DFT results

vdW-DF3-opt2 run on C6GeSi3 (Cm) (remark: doubtful: it includes the strain energy of another functional's geometry) finished: mixing enthalpy with respect to C2/m Si2C3 and C2/m Ge2C3 = 2.243 meV atom⁻¹